Calculated properties

AgAl7 (Cmmm) by PBEsol -> volume of the conventional unit cell (16 atoms) 260.5 Å³
RbPdAuCl4 (Imma) by r2SCAN -> conventional cell volume (28 atoms) 820.7 Å³
Zr3Fe2H8 (Cmmm) by r2SCAN -> volume of the conventional unit cell 221.0 Å³, number of formula units Z 2
FeCrO3 (R3c) by r2SCAN+U -> unit-cell volume (hexagonal axes) 297.6 Å³, number of atoms in the cell 30
CaYTl2 (Fm-3m) by r2SCAN -> unit-cell volume (16 atoms) 444.0 Å³, volume per atom 27.75 Å³
ytterbium oxybromide (P4/nmm) by r2SCAN+D4 -> unit cell volume 118.6 Å³, number of formula units Z 2
BaSrHfS4 (P21/m) by PET-MAD-S 1.6 (machine-learned potential) -> conventional cell volume (14 atoms) 404.1 Å³, volume per atom 28.86 Å³
BaSmMn2O6 (P4/mmm) by r2SCAN -> unit-cell volume (Z = 1) 116.0 Å³
Cr2SnBi4 (P-1) by r2SCAN+rVV10 -> cell volume V (Z = 10) 1980 Å³, volume per atom 28.28 Å³
MgZn4HgO6 (C2) by r2SCAN -> unit-cell volume (24 atoms) 251.6 Å³, volume per atom 10.48 Å³
HfZrTi2S8 (P-1) by r2SCAN+D3(BJ) -> cell volume V 250.1 Å³, number of formula units Z 1
SrNdAlGeO6 (P2_1/m) by r2SCAN -> conventional cell volume 216.4 Å³, number of formula units Z 2, volume per atom 10.82 Å³
BaInZnGa2 (F222) by OFR2 -> unit cell volume 457.6 Å³, number of atoms in the cell 20
SrPdGe3 (Fmm2) by PBEsol -> cell volume V 404.4 Å³, number of formula units Z 4
Rb3NaH4 (Pm-3m) by PBE -> cell volume V 197.2 Å³, number of atoms in the cell 8
MgSn3C4N8 (R-3m) by PBEsol -> cell volume (hexagonal axes, Z = 3) 695.2 Å³, volume per atom 14.48 Å³